We ran r²SCAN on κ-Hf$_{9}$Mo$_{4}$S (remark: metallic, and in good metals electrons carry most of the heat) and found that its longitudinal sound velocity is 3.90 km/s, its transverse wave speed c$_{T}$ is 1.67 km/s, its average sound speed v$_{avg}$ is 1.89 km/s, its θ$_{D}$ is 208 K and its κ$_{min}$ is 0.55 W/mK.